According to r²SCAN, BaSr3O4 in Cmmm has a heat capacity per unit mass at 300 K of 0.400 J/(g K).